Calculated properties

| Compound | Symmetry | Functional | Mean hole effective mass mh* [mₑ] |
|---|---|---|---|
| TiGeO3 | R-3, #148 | r²SCAN+rVV10, averaged at 300 K | 0.62 |
| ordered PbHf0.5Ti0.5O3 | I4mm, #107 | r²SCAN, averaged at 300 K | 0.58 |